Crystal; Space group; Method; Remark; K_0 [GPa]
FeIr3; Pm-3m; DFT (r2SCAN); -; 307
Sc4Ir3; R-3; DFT (r2SCAN); -; 154
Cu2AuF6; P-1; DFT (r2SCAN); -; 30
Y3Sc3C2; C2; DFT (PBEsol); doubtful: it relaxed to a cell whose proportions differ from the given one's by over 8%; 64
CdHgSe2; I-42d; DFT (PBEsol); -; 52
Sr4Cu2Al3; C2/m; DFT (r2SCAN); -; 29
CuAg2N; C2/m; MACE-MPA-0 (machine-learned potential); -; 94
Ti6CrCo5; Cmmm; DFT (r2SCAN); -; 161